compound, symmetry, system, theory, remark, result, observed
cubic scandium oxide, "Ia-3, #206", Si–N defect pair (Si_{Sc}–N_{O}), HSE, -, "binding energy of the complex (N_{O}^{4+} + Si_{Sc}^{1+} ⇌ (N_{O}–Si_{Sc})^{5+}, isolated defects minus complex) 0.44 eV; binding energy of the complex (N_{O}^{3+} + Si_{Sc}^{1+} ⇌ (N_{O}–Si_{Sc})^{4+}, isolated defects minus complex) 1.12 eV; binding energy of the complex (N_{O}^{2+} + Si_{Sc}^{1+} ⇌ (N_{O}–Si_{Sc})^{3+}, isolated defects minus complex) 0.78 eV; binding energy of the complex (N_{O}^{1+} + Si_{Sc}^{1+} ⇌ (N_{O}–Si_{Sc})^{2+}, isolated defects minus complex) 0.79 eV; binding energy of the complex (N_{O}^{0} + Si_{Sc}^{1+} ⇌ (N_{O}–Si_{Sc})^{1+}, isolated defects minus complex) 0.70 eV; binding energy of the complex (N_{O}^{1-} + Si_{Sc}^{1+} ⇌ (N_{O}–Si_{Sc})^{0}, isolated defects minus complex) 0.76 eV", -
triclinic C19H15ClN2O, "P-1, #2", -, r2SCAN+rVV10, -, density-of-states mass of conduction electrons 5.8 m_0; CB effective density of states at room temperature 3.5e+20 cm⁻³; splitting between the lowest and second-lowest conduction bands 0.02 eV; effective hole mass 15 m_0; valence-band density-of-states effective mass 9.2 m_0; NV (300 K) 7e+20 cm⁻³, -
alpha-potassium lutetium tungstate, -, "neutral K self-interstitial (K_{i}), 24-atom cell, from the pure elements", r2SCAN+D3(BJ)-ATM, -, E_form 2.34 eV, -
tetragonal Ba5Hf4O13, "I4/mmm, #139", -2% uniaxial strain along [001], CHGNet 0.3.0 (machine-learned potential), -, atomic volume 15.5 A^3/atom, -
Y3Hg2Ga, P4/mmm, -, r2SCAN+D3(BJ), -, electronic density of states near the Fermi level (within about 0.2 eV) 0.703 states/eV per atom, -
monoclinic SrPd3Zn9, "C2/m, #12", -, r²SCAN, -, "unscreened Drude plasma frequency ħω_p 5.03 eV; minimum principal-axis bare plasma energy ħω_p,min 4.46 eV; energy of the lowest plasmon mode 10.94 eV; −ε1/ε2 at 633 nm 1.2; solar absorptance of an opaque sample 24 %; VLT (10 nm film) 33 %", -
monoclinic VTeF2, "P2/c, #13", -, r2SCAN+U+rVV10, -, n(F 2p) per atom summed over filled states 5.6; band center ε_2p − EF of occupied F states -6.66 eV, -
orthorhombic C12H8Br2CoN4, "Pnnm, #58", -, r2SCAN+rVV10 shifted to the HSE06 gap, -, long-wavelength refractive index 1.79; ion-clamped dielectric constant 3.19; refractive index at 589 nm 1.84; double refraction at long wavelengths 0.333; refractive-index anisotropy at 589 nm 0.375; Abbe's number 17, -
tetragonal Sc4BiSb3, "I4/mmm, #139", -, r2SCAN+rVV10, -, bismuth electric field gradient (Vzz) 3.11 ×10²¹ V/m²; asymmetry parameter η of the Bi EFG tensor 0.00; absolute value of the nuclear quadrupole coupling constant of bismuth 31.8 MHz; highest pure quadrupole resonance frequency of bismuth 5.30 MHz, -
CsZn2(BO3)Cl2, R32, -, r²SCAN, -, frequency of the strongest Raman-active phonon 89 cm⁻¹; area percentage of the strongest Raman peak 69; Raman efficiency of the strongest peak 76 ×10⁻⁹ per cm per sr; Raman scattering efficiency dS/dΩ summed over all modes 110 ×10⁻⁹ per cm per sr; mean ε∞ 2.42, -
tetragonal CaPdF4, "I4/mcm, #140", -, r²SCAN, -, ion-clamped dielectric constant 2.76; ε_ionic 3.42; index of refraction 1.66; linear birefringence 0.077; sub-bandgap reflectance 0.062; electronic polarisability 7.11 Å³ per formula unit, -
monoclinic calcium magnesium metasilicate (CaMgSi2O6), "C2/c, #15", -, r²SCAN, -, frequency of the most intense IR-active phonon 955 cm⁻¹; band strength A of the most intense IR absorption 1261 km/mol; total infrared intensity 7081 km/mol; highest infrared-active longitudinal optical mode frequency 1120 cm⁻¹, -
tetragonal ZrTi5Ru4, "P4/mmm, #123", -, r²SCAN, -, reflectance at 450 nm 61 %; reflectance at 550 nm 58 %; reflectance at 633 nm 58 %; reflectance at 650 nm 57 %, -
monoclinic palladium selenite (PdSeO3), "C2/m, #12", "N dopant on an O site (N_{O}), site 4i at 0.11 0 0.87", r2SCAN+rVV10 with HSE06 band edges, -, "zero-phonon transition energy for hole capture by the q = -1 defect 1.79 eV; dFC (hole capture, initial charge state -1) 0.46 eV; mean phonon energy of the q → q + 1 hole-capture transition with q = -1 65 meV; lower limit on the Huang–Rhys factor for hole capture by a center of charge -1 7.1; peak photon energy emitted if hole capture by the -1 charge state is radiative 1.33 eV", -
tetragonal ScCo2Zn4, "I4/mmm, #139", -, r²SCAN, -, N(EF) 0.43 per eV per atom, -
hexagonal IrCuAl2, "P63mc, #186", -, DFT-LDA, -, E_form -0.52 eV/atom, -
triclinic Fe6OF11, "P1, #1", -, r2SCAN+U, -, C11 134 GPa; C12 99.2 GPa; C13 97.7 GPa; C22 154 GPa; C23 89.8 GPa; C33 171 GPa, -
rhombohedral Ag6GeF12, "R-3, #148", -, r²SCAN, -, magnetic moment per atom 0.11 Bohr magnetons per atom, -
monoclinic Cu4SnGeS6, "Cm, #8", -, optPBE-vdW, -, atomic volume 20.1 A^3/atom, -
monoclinic La5YTe6, "C2/m, #12", -, r2SCAN+rVV10, -, atomic volume 32.9 A^3/atom, -
amorphous Hf67Y33 oxynitride with 22% N, -, -, r2SCAN+rVV10, a learned potential made the glass, site-averaged Hf Born charge 4.71 e; site-averaged N Born charge -3.14 e; site-averaged O Born charge -2.56 e; site-averaged Y Born charge 3.94 e, -
zinc selenide (ZnSe), -, -, "the study of doping limits (r2SCAN, against HSE06's band edges)", -, depth of the n-type pinning level below the bottom of the conduction band -0.146 eV; p-type pinning energy relative to the VBM -0.47 eV, -
CdFe3N4, Pc, -, PBEsol+DMFT, -, largest screened d-shell local moment in the paramagnetic phase 0.515 μ_B; maximum instantaneous local moment of a d shell 1.962 μ_B; quasiparticle mass enhancement 1/Z 1.533, -
tetragonal Ba2AgIn, "P4/mmm, #123", -, r²SCAN, -, partial DOS of Ba 5d states at EF per eV and Ba atom 0.72; partial DOS of Ag 4d states at EF per eV and Ag atom 0.019; partial DOS of In 5s states at EF per eV and In atom 0.044; partial DOS of In 5p states at EF per eV and In atom 0.90, -
tetragonal Ti2NiPt2CuZn2, "P-4m2, #115", -, r²SCAN, -, E_form -0.59 eV/atom, -
triclinic Ba(AsF6)F, "P-1, #2", -, r²SCAN, -, electron Fröhlich parameter αe 7.10; Fröhlich polaron coupling constant for holes 21.0; averaged LO-phonon energy ELO 31 meV, -
orthorhombic CrRu3, "Imm2, #44", -, r²SCAN, -, C11 486 GPa; C12 133 GPa; C13 170 GPa; C22 507 GPa; C23 144 GPa; C33 489 GPa, -
Ni2Ga3–GaAs(100) interface, -, -, r2SCAN with HSE06 band edges, this method failed its lab check, electron barrier height 0.65 eV; hole barrier height 0.57 eV, -
indium nitride (InN), -, -, PET-OMat-S (machine-learned potential), -, wavenumber of the lowest-lying optical phonon at the Brillouin zone centre (negative if imaginary) 87.54 cm⁻¹, -
magnesium aluminate spinel, -, -2% biaxial strain in the (110) plane, r²SCAN, -, "wavenumber of the lowest-lying optical phonon at the Brillouin zone centre (negative if imaginary) 265.3 cm⁻¹; average κL at room temperature 43.59 W/mK; κl,avg (300 K, no isotope scattering) 44.19 W/mK", "unstrained MgAl2O4 (spinel, Fd-3m): thermal conductivity 15.1 W/(m K) (ceramic)"
monoclinic AgSr2LaSe4, "P2/m, #10", -, r2SCAN+SOC, -, calculated minimum direct energy gap 1.747 eV, -
monoclinic Ba2GaSnAs, "P21/m, #11", -, r2SCAN+rVV10, -, elastic shear modulus 17.1 GPa; E 43.2 GPa; Poisson's ratio 0.27; crystallographic density Dx 5.05 g/cm^3; hydrostatic bulk modulus 30.1 GPa; universal anisotropy index A^U 0.70, -